Simulation summary

compound & symmetry & functional & total spin moment per formula unit [μB] \\
\hline
Li₂HgSiO₄ & No. 31 & r2SCAN+rVV10 & 0.00 \\